Calculated properties

r²SCAN+rVV10 gives Sc4GeCl6 (Pbam) a formation energy of -2.07 eV per atom.